Computed values

tetragonal Sr₂MgGa (space group P4/mmm, no. 123) / DFT (r2SCAN) / unsigned quadrupole coupling constant (QCC) of Mg: 1.01 MHz / frequency of the uppermost Mg NQR line: 0.304 MHz / Ga-site Vzz: -2.78 ×10²¹ V/m² / η of the EFG at Ga: 0.00 / unsigned quadrupole coupling constant (QCC) of Ga: 11.5 MHz / frequency of the uppermost Ga NQR line: 5.75 MHz
cubic K₃Mn₄F₁₂ (space group Im-3m, no. 229) / r²SCAN+U / unsigned quadrupole coupling constant (QCC) of Mn: 7.53 MHz / frequency of the uppermost Mn NQR line: 2.26 MHz / F-site Vzz: 8.71 ×10²¹ V/m² / η of the EFG at F: 0.10
monoclinic Pb₂MgO₂Cl₂ (space group C2/m, no. 12) / r²SCAN+rVV10 / unsigned quadrupole coupling constant (QCC) of Cl: 2.93 MHz / frequency of the uppermost Cl NQR line: 1.62 MHz
triclinic C₁₅H₁₁NO₃S (space group P-1, no. 2) / r²SCAN+rVV10 / unsigned quadrupole coupling constant (QCC) of S: 57.2 MHz / frequency of the uppermost S NQR line: 31.4 MHz